According to r²SCAN, orthorhombic Ta2Nb2Pd (Fmmm) has a Ta-site V_zz of 2.47 ×10²¹ V/m², an EFG asymmetry parameter η at the Ta site of 0.29, a magnitude of C_Q(Ta) of 189 MHz, a highest ν_NQR(Ta) of 40.2 MHz, a Nb-site V_zz of 3.84 ×10²¹ V/m² and an EFG asymmetry parameter η at the Nb site of 0.24.

According to HSE06, La substituting for Sc in Sc3RhGa3Si2 (P31m) (1 in 9) (remark: doubtful: it includes the strain energy of another functional's geometry) has a substitution energy E_sub of 0.87 eV.

At the GGA-PBEsol level, a (110) slab of tetragonal Ba2Pd (P4_2/mnm) shows a WF of 2.45 eV.

According to r²SCAN+U, Ti2V2O7 (P1) has a d ln M/d ln V of 0.46 and a bulk modulus B of 109 GPa.

According to HSE06, tetragonal NbIn (I4/mmm) (remark: doubtful: the cell's symmetry or starting geometry may have kept it from a lower structure) has an average DOS within approximately ±0.4 eV of the Fermi level of 0.510 states/eV per atom.

According to GGA-PBEsol, tetragonal Ba4CuAuBi2 (P4/mmm) has a lowest zone-center optical phonon frequency (negative if imaginary) of 30.97 cm-1.

At the HSE06 level, Ca5PbSe6 (C2/m) shows a calculated smallest direct band-gap energy E_g,dir of 3.48 eV, a calculated band gap including spin-orbit coupling of 3.07 eV and a calculated direct band gap with SOC of 3.28 eV.

According to rVV10, rhombohedral BaS2O6 (R3) has a volume of 19.6 Å³ per atom.

At the MACE-MPA-0 (machine-learned potential) level, orthorhombic LaPdNi4 (Cmmm) shows a lowest zone-center optical phonon frequency (negative if imaginary) of 72.63 cm-1.

At the r²SCAN level, orthorhombic Ba2CuNiGe6 (Amm2) (at 8 GPa) shows a lowest zone-center optical phonon frequency (negative if imaginary) of 88.40 cm-1.

When Pd on Al2O3 is measured, the work of adhesion is 0.735 J/m² (liquid metal, at metal's melting point). According to r²SCAN+rVV10, the Al2O3(01−12) (corundum type)–Pd(111) interface (remark: this method failed a lab check: a work of adhesion's change between two substrates) has a reversible work per unit area to separate the interface into two free surfaces of 1.38 J/m^2, an adhesion energy W_ad (capped at twice the metal's surface energy) of 1.38 J/m^2 and a θ_c of 106 degrees.

According to r²SCAN, Mg3Pt (P63cm) has a ratio of absorption cross-section to particle volume for a small sphere suspended in water at wavelengths of 400 to 700 nm of 24 μm²/μm³ and a ratio of absorption cross-section to particle volume for a small sphere suspended in water at wavelengths of 700 to 1350 nm of 4.5 μm²/μm³.

Experiment gives MgSO4 (orthorhombic) a density of 2.93 g/cm³. Experiment gives MgSO4 (phase not stated) a cohesive energy of 2708.1 kJ/mol (enthalpy of atomisation at 298 K). At the r²SCAN level, orthorhombic magnesium sulfate (Pnma) shows a distance to the convex hull of 5 meV atom⁻¹, a cohesive energy (E_coh) of 4.79 eV per atom and a density of 2.93 g cm⁻³.

According to r²SCAN, a N interstitial defect complexed with a N interstitial defect in monoclinic hafnium oxide (remark: N_i–N_i(+6) may not be converged) has a (6+/4+) transition level above the valence band of -0.27 eV.

According to r²SCAN, a (11-2) slab of triclinic Ag5CuV2O8 (P1) has a surface energy of 0.49 J/m^2.

At the r²SCAN+rVV10 level, rhombohedral Rb3Bi3ZrS8 (R-3m) shows a ΔH_f of -1.12 eV per atom.

At the r²SCAN+rVV10 level, a sheet of PbI2 (P3m1) (2 layers) shows a cleavage energy E_cl of 0.19 J/m^2.

At the r²SCAN level, tetragonal Fe2CoIr9 (P4/mmm) shows an unscreened plasma frequency of 4.55 eV, an rms Fermi velocity ⟨v_F²⟩^(1/2) of 3.69 ×10⁵ m/s, a resistivity–mean free path product (ρλ) of 9.72 ×10⁻¹⁶ Ω m², a smallest intraband plasma frequency of 3.98 eV, a max. plasma freq. of 4.81 eV and a resistivity × MFP along the best axis of 8.96 ×10⁻¹⁶ Ω m².

At the r²SCAN level, InSbO4 (P21/c) (at 300 K) shows an a-axis lattice thermal conductivity of a single 100 nm grain of 11 W/m-K, a κ_L ∥ b (within one 100 nm grain) of 11 W/m-K and a c-axis lattice thermal conductivity of a single 100 nm grain of 12 W/m-K.

According to GGA-PBEsol, cubic WSTe (F-43m) has a density of 8.716 g cm⁻³, an average distance from each atom to its closest neighbor of 2.514 Å, a cell parameter a of 10.15 Å and an average of the 6 shortest interatomic distances from the W site of 2.589 Å.

According to r²SCAN, tetragonal V2Ga3 (P4/m) has an elastic constant C16 of -26.7 GPa.

At the r²SCAN+U+rVV10 level, monoclinic YCrCl6 (C2) shows a T_CW of 1.3 K.

According to r²SCAN, tetragonal Cs2KRuO4 (I-4) has an AFM ordering temperature (T_N) of 1.7 K, a MFA critical temperature T_c of 4.0 K, a T_CW of -4.8 K, a magnon band width of 2.3 meV and a maximum magnon velocity of 1.7 km/s.

At the r²SCAN+rVV10 with HSE06 band edges level, Mg2PN3(100)/NdRhO3(011) (remark: 4f levels left out) shows a VBM of Mg2PN3 relative to NdRhO3 of -0.30 eV and a CBM of Mg2PN3 relative to NdRhO3 of 2.58 eV.